When PtSrTe (P63/mmc) is calculated with r²SCAN+rVV10, the average QTAIM charge of Sr is 1.46 e, the average QTAIM charge of Pt is -1.02 e and the average QTAIM charge of Te is -0.44 e.
We ran r²SCAN+rVV10 on C10H6Br4Cl2CuN2 (C2/c) and found that its average QTAIM charge of Cu is 1.03 e, its average QTAIM charge of C is 0.21 e, its average QTAIM charge of N is -1.31 e, its average QTAIM charge of H is 0.13 e, its average QTAIM charge of Br is -0.01 e and its average QTAIM charge of Cl is -0.62 e.
We ran r²SCAN+rVV10 on CsSi3As3 (Pbam) and found that its average QTAIM charge of Cs is 0.76 e, its average QTAIM charge of Si is 0.80 e and its average QTAIM charge of As is -1.06 e.
When In3Co2Y3 (C2/m) is calculated with r2SCAN meta-GGA, the average QTAIM charge of Y is 1.51 e, the average QTAIM charge of Co is -0.86 e and the average QTAIM charge of In is -0.94 e.
We ran r2SCAN meta-GGA on Rh4Zn2GaSi (P4/mmm) and found that its average QTAIM charge of Rh is -0.62 e, its average QTAIM charge of Zn is 0.55 e, its average QTAIM charge of Ga is 0.64 e and its average QTAIM charge of Si is 0.75 e.
We ran r2SCAN meta-GGA on PtK2RbO2 (Pnnm) and found that its average QTAIM charge of Rb is 0.81 e, its average QTAIM charge of K is 0.80 e, its average QTAIM charge of Pt is -0.04 e and its average QTAIM charge of O is -1.18 e.
When GaInMnS4 (R3m) is calculated with r²SCAN+rVV10, the average QTAIM charge of Mn is 1.20 e, the average QTAIM charge of In is 1.44 e, the average QTAIM charge of Ga is 1.29 e and the average QTAIM charge of S is -0.98 e.
When C26H28CoN2O10 (P-1) is calculated with r²SCAN+rVV10, the average QTAIM charge of N is -1.33 e, the average QTAIM charge of H is 0.23 e, the average QTAIM charge of Co is 1.43 e, the average QTAIM charge of C is 0.28 e and the average QTAIM charge of O is -1.25 e.
We ran r2SCAN meta-GGA on Al6GaZn5 (P2/m) and found that its average QTAIM charge of Zn is -0.44 e, its average QTAIM charge of Ga is -0.70 e and its average QTAIM charge of Al is 0.48 e.
When cubic sodium selenoantimonate is calculated with r²SCAN+rVV10, the average QTAIM charge of Na is 0.87 e, the average QTAIM charge of Sb is 1.16 e and the average QTAIM charge of Se is -0.94 e.
When AgAuI2Cl2 (C2/c) is calculated with r²SCAN+rVV10, the average QTAIM charge of Ag is 0.51 e, the average QTAIM charge of Au is 0.46 e, the average QTAIM charge of I is -0.06 e and the average QTAIM charge of Cl is -0.42 e.
We ran r2SCAN meta-GGA on Sc2CuAg (P4/mmm) and found that its average QTAIM charge of Sc is 1.52 e, its average QTAIM charge of Cu is -1.43 e and its average QTAIM charge of Ag is -1.62 e.
We ran r²SCAN+rVV10 on CeBaNa2Br8 (P2/m) and found that its average QTAIM charge of Na is 0.88 e, its average QTAIM charge of Ba is 1.57 e, its average QTAIM charge of Ce is 2.06 e and its average QTAIM charge of Br is -0.68 e.
We ran r2SCAN meta-GGA on Al3AuSc6 (P21/m) and found that its average QTAIM charge of Sc is 1.29 e, its average QTAIM charge of Au is -2.58 e and its average QTAIM charge of Al is -1.72 e.
We ran r²SCAN+rVV10 on PdCs2At6 (Fm-3m) and found that its average QTAIM charge of Cs is 0.79 e, its average QTAIM charge of Pd is 0.11 e and its average QTAIM charge of At is -0.28 e.
When Cu4Ca3Ra2Tl2O12 (I4/mmm) is calculated with r²SCAN+U, the average QTAIM charge of Tl is 1.42 e, the average QTAIM charge of Ra is 1.60 e, the average QTAIM charge of Ca is 1.58 e, the average QTAIM charge of Cu is 1.03 e and the average QTAIM charge of O is -1.24 e.